* CrZnAl₂ (P4/mmm): r2SCAN quadrupole coupling size (Zn) 6.14 MHz, highest NQR line (Zn) 1.84 MHz, field gradient Vzz (Al) 1.47 ×10²¹ V/m², field gradient's asymmetry (Al) 0.40, quadrupole coupling size (Al) 5.20 MHz, highest NQR line (Al) 1.52 MHz
* La₃Co₄Ge₄ (I4̄3m): r2SCAN quadrupole coupling size (Co) 15.7 MHz, highest NQR line (Co) 3.37 MHz, field gradient Vzz (Ge) -7.00 ×10²¹ V/m², field gradient's asymmetry (Ge) 0.00, quadrupole coupling size (Ge) 33.2 MHz, highest NQR line (Ge) 5.53 MHz
* Ca₂ScSbO₆ (P2₁/m): r2SCAN quadrupole coupling size (Sb) 214 MHz, highest NQR line (Sb) 64.1 MHz
* Ba₂CuZrS₅ (Cmc2₁): r²SCAN+rVV10 quadrupole coupling size (Zr) 24.6 MHz, highest NQR line (Zr) 7.01 MHz
* CoNiPt (P2₁/m): r2SCAN quadrupole coupling size (Co) 9.44 MHz, field gradient Vzz (Ni) 0.65 ×10²¹ V/m²
* Zr₂Au₆Zn (C2/m): r2SCAN quadrupole coupling size (Zn) 2.96 MHz, highest NQR line (Zn) 0.850 MHz
* BaSrPbO4 (Cmcm): r2SCAN quadrupole coupling size (Sr) 46.4 MHz, highest NQR line (Sr) 7.74 MHz, field gradient Vzz (Pb) -14.1 ×10²¹ V/m², field gradient's asymmetry (Pb) 0.02
* Na2SrVO(PO4)2 (Pnma): r²SCAN+U quadrupole coupling size (Sr) 50.6 MHz, highest NQR line (Sr) 8.28 MHz, field gradient Vzz (V) -3.00 ×10²¹ V/m², field gradient's asymmetry (V) 0.06, quadrupole coupling size (V) 3.77 MHz, highest NQR line (V) 0.808 MHz
* Rb₄AsH (C2/c): r²SCAN+rVV10 quadrupole coupling size (H) 0.0011 MHz, highest NQR line (H) 0.001 MHz
* Al(SO₄)(OH) (C2/c): r2SCAN quadrupole coupling size (H) 0.286 MHz, highest NQR line (H) 0.223 MHz, field gradient Vzz (S) 1.35 ×10²¹ V/m², field gradient's asymmetry (S) 0.99, quadrupole coupling size (S) 2.27 MHz, highest NQR line (S) 1.31 MHz
* ZrRu₂Si₂ (I4/mmm): r2SCAN quadrupole coupling size (Ru) 62.9 MHz, highest NQR line (Ru) 18.9 MHz, field gradient Vzz (Si) 0.78 ×10²¹ V/m², field gradient's asymmetry (Si) 0.00
* Sc₂O₂IBr (C2/m): r²SCAN+rVV10 quadrupole coupling size (Br) 74.2 MHz, highest NQR line (Br) 38.1 MHz
* Sr₂RuTaO₆ (C2/m): r2SCAN quadrupole coupling size (Ru) 97.7 MHz, highest NQR line (Ru) 28.4 MHz, field gradient Vzz (Ta) -1.95 ×10²¹ V/m², field gradient's asymmetry (Ta) 0.34, quadrupole coupling size (Ta) 149 MHz, highest NQR line (Ta) 31.6 MHz
* RbKVSe₂S (C2/m): r²SCAN+rVV10 quadrupole coupling size (K) 0.965 MHz, highest NQR line (K) 0.541 MHz, field gradient Vzz (V) 6.63 ×10²¹ V/m², field gradient's asymmetry (V) 0.41, quadrupole coupling size (V) 8.34 MHz, highest NQR line (V) 1.76 MHz
* LiBaLaTe₃ (Cmcm): r²SCAN+rVV10 quadrupole coupling size (Ba) 22.3 MHz, highest NQR line (Ba) 11.5 MHz, field gradient Vzz (La) 1.43 ×10²¹ V/m², field gradient's asymmetry (La) 0.47, quadrupole coupling size (La) 7.14 MHz, highest NQR line (La) 1.49 MHz
* CsSrCu₂Cl₆ (P1̄): r²SCAN+U+rVV10 quadrupole coupling size (Sr) 11.0 MHz, highest NQR line (Sr) 1.79 MHz